Calculated properties

According to r²SCAN+rVV10, IrTe$_6$I$_3$ in R-3c has a mean vibrational wavenumber of the Ir sublattice of 139 cm-1, a mean vibrational wavenumber of the Te sublattice of 117 cm-1 and a mean vibrational wavenumber of the I sublattice of 67 cm-1.
At the r²SCAN+U level, BaCoV$_2$O$_8$ in P-3 shows a mean vibrational wavenumber of the Ba sublattice of 82 cm-1, a mean vibrational wavenumber of the Co sublattice of 343 cm-1, a mean vibrational wavenumber of the V sublattice of 405 cm-1 and a mean vibrational wavenumber of the O sublattice of 437 cm-1.
At the r²SCAN+rVV10 level, CdZnSn$_2$As$_4$ in I-4 shows a mean vibrational wavenumber of the Cd sublattice of 104 cm-1, a mean vibrational wavenumber of the Zn sublattice of 142 cm-1, a mean vibrational wavenumber of the Sn sublattice of 135 cm-1 and a mean vibrational wavenumber of the As sublattice of 171 cm-1.
According to r²SCAN, YbAuIn in P-62m has a mean vibrational wavenumber of the Yb sublattice of 79 cm-1, a mean vibrational wavenumber of the Au sublattice of 77 cm-1 and a mean vibrational wavenumber of the In sublattice of 106 cm-1.
At the r²SCAN level, Sr$_2$Bi$_2$Ti$_2$OF$_2$ in I4/mmm shows a mean vibrational wavenumber of the Sr sublattice of 125 cm-1, a mean vibrational wavenumber of the Bi sublattice of 86 cm-1, a mean vibrational wavenumber of the Ti sublattice of 206 cm-1, a mean vibrational wavenumber of the O sublattice of 386 cm-1 and a mean vibrational wavenumber of the F sublattice of 246 cm-1.
According to r²SCAN+rVV10, K2SnSe3 in P-1 has a mean vibrational wavenumber of the K sublattice of 101 cm-1, a mean vibrational wavenumber of the Sn sublattice of 146 cm-1 and a mean vibrational wavenumber of the Se sublattice of 118 cm-1.
According to r²SCAN, LaTa(PO4)2(SO4) in Cc has a mean vibrational wavenumber of the La sublattice of 139 cm-1, a mean vibrational wavenumber of the Ta sublattice of 185 cm-1, a mean vibrational wavenumber of the P sublattice of 643 cm-1, a mean vibrational wavenumber of the S sublattice of 696 cm-1 and a mean vibrational wavenumber of the O sublattice of 499 cm-1.
At the r²SCAN level, Ba$_7$Ti$_2$Ta$_4$O$_{21}$ in R-3m shows a mean vibrational wavenumber of the Ba sublattice of 112 cm-1, a mean vibrational wavenumber of the Ti sublattice of 323 cm-1, a mean vibrational wavenumber of the Ta sublattice of 179 cm-1 and a mean vibrational wavenumber of the O sublattice of 407 cm-1.
According to r²SCAN+rVV10, Sr$_4$SbAsO in I4mm has a mean vibrational wavenumber of the Sr sublattice of 113 cm-1, a mean vibrational wavenumber of the Sb sublattice of 95 cm-1, a mean vibrational wavenumber of the As sublattice of 116 cm-1 and a mean vibrational wavenumber of the O sublattice of 327 cm-1.
At the r²SCAN level, Lu2Ru2O7 in Fd-3m shows a mean phonon frequency of 349 cm-1, a θ$_D$ (from mean phonon frequency) of 670 K, a widest gap in the phonon density of states of 20 cm-1, a ZPE of 64.9 meV/atom and a specific heat c$_v$ at 298 K of 0.318 J g⁻¹ K⁻¹.
According to r²SCAN+rVV10, AgCu$_2$TaSe$_4$ in P-42m has a mean vibrational wavenumber of the Ag sublattice of 90 cm-1, a mean vibrational wavenumber of the Cu sublattice of 141 cm-1, a mean vibrational wavenumber of the Ta sublattice of 157 cm-1 and a mean vibrational wavenumber of the Se sublattice of 165 cm-1.
At the r²SCAN+rVV10 level, K$_4$CdAs$_2$ in R-3m shows a mean vibrational wavenumber of the K sublattice of 99 cm-1, a mean vibrational wavenumber of the Cd sublattice of 97 cm-1 and a mean vibrational wavenumber of the As sublattice of 115 cm-1.
According to r²SCAN+U, YBi$_2$FeO$_6$ in R3 has a mean vibrational wavenumber of the Y sublattice of 198 cm-1, a mean vibrational wavenumber of the Bi sublattice of 97 cm-1, a mean vibrational wavenumber of the Fe sublattice of 235 cm-1 and a mean vibrational wavenumber of the O sublattice of 363 cm-1.
According to r²SCAN+U, CrWO$_4$ in Cmmm has a mean vibrational wavenumber of the Cr sublattice of 312 cm-1, a mean vibrational wavenumber of the W sublattice of 186 cm-1 and a mean vibrational wavenumber of the O sublattice of 486 cm-1.
At the r²SCAN level, Sr$_3$CoN$_3$ in P6$_3$/m shows a mean phonon frequency of 261 cm-1, a θ$_D$ (from mean phonon frequency) of 501 K, a widest gap in the phonon density of states of 165 cm-1, a ZPE of 48.5 meV/atom and a specific heat c$_v$ at 298 K of 0.409 J g⁻¹ K⁻¹.
At the r²SCAN level, KNaMg$_2$Si$_4$O$_{10}$F$_2$ in C2/m shows a mean vibrational wavenumber of the K sublattice of 87 cm-1, a mean vibrational wavenumber of the Na sublattice of 270 cm-1, a mean vibrational wavenumber of the Mg sublattice of 358 cm-1, a mean vibrational wavenumber of the Si sublattice of 595 cm-1, a mean vibrational wavenumber of the O sublattice of 533 cm-1 and a mean vibrational wavenumber of the F sublattice of 290 cm-1.
According to r²SCAN, Na$_2$Si$_2$O$_5$ in Pbcn has a mean vibrational wavenumber of the Na sublattice of 203 cm-1, a mean vibrational wavenumber of the Si sublattice of 599 cm-1 and a mean vibrational wavenumber of the O sublattice of 503 cm-1.
At the r²SCAN+rVV10 level, SrIn$_2$S$_4$ in Cccm shows a mean vibrational wavenumber of the Sr sublattice of 103 cm-1, a mean vibrational wavenumber of the In sublattice of 125 cm-1 and a mean vibrational wavenumber of the S sublattice of 233 cm-1.
According to r²SCAN+U, Zn$_2$Al$_3$CrO$_8$ in R-3m has a mean vibrational wavenumber of the Zn sublattice of 200 cm-1, a mean vibrational wavenumber of the Al sublattice of 425 cm-1, a mean vibrational wavenumber of the Cr sublattice of 345 cm-1 and a mean vibrational wavenumber of the O sublattice of 518 cm-1.
According to r²SCAN, MoMn$_2$P$_{12}$ in C2/c has a mean phonon frequency of 330 cm-1, a θ$_D$ (from mean phonon frequency) of 634 K, a widest gap in the phonon density of states of 21 cm-1, a ZPE of 61.4 meV/atom and a specific heat c$_v$ at 298 K of 0.520 J g⁻¹ K⁻¹.
At the r²SCAN level, Ca$_2$RhZrO$_6$ in P2$_1$/c shows a mean vibrational wavenumber of the Ca sublattice of 199 cm-1, a mean vibrational wavenumber of the Rh sublattice of 267 cm-1, a mean vibrational wavenumber of the Zr sublattice of 218 cm-1 and a mean vibrational wavenumber of the O sublattice of 401 cm-1.